Fe on Ga's site in beta-Ga2Se3 (space group Cc) (site 4a at 0.03 0.25 0.5, in the growth that favours it most) was studied in r2SCAN with HSE06 band edges, where its energy of formation for net charge +1 with the electron chemical potential at the VBM equals 0.71 eV, its energy of formation for net charge 0 with the electron chemical potential at the VBM equals 0.39 eV, its energy of formation for net charge -1 with the electron chemical potential at the VBM equals 1.46 eV and its energy of formation for net charge -2 with the electron chemical potential at the VBM equals 3.86 eV.